ZnThTeO₆ (No. 149) | HSE06 | volume of the conventional unit cell: 118.0 Å³ | number of atoms in the cell: 9
Ca₄UN₄ (No. 12) | r²SCAN | cell volume V (Z = 2): 307.3 Å³